Simulation summary

1. MnFe2Ni9 (space group Cmmm): PET-OMat-S (machine-learned potential) unit cell volume (Z = 2) 266.6 Å³
2. HfZrS₄ (space group C2/m): rVV10 unit cell volume 549.5 Å³, number of atoms in the cell 24
3. HfNbZr₂Ti₄As₄ (space group Amm2): r²SCAN unit cell volume 413.0 Å³, number of atoms in the cell 24
4. EuCuP (space group P63/mmc): PET-OMat-S (machine-learned potential) unit cell volume 117.2 Å³, number of atoms in the cell 6